First-principles data

triclinic sodium copper zirconium fluoride NaCuZr2F11 [No. 2] | DFT-r2SCAN | shear modulus: 26.6 GPa | Young's modulus: 65.0 GPa | Poisson ratio: 0.22 | density: 3.78 g/cm³ | hydrostatic bulk modulus: 33.8 GPa | universal anisotropy index: 4.8
Hf2MoIn [Fm-3m] | DFT-r2SCAN | shear modulus: 44 GPa | Young's modulus: 119 GPa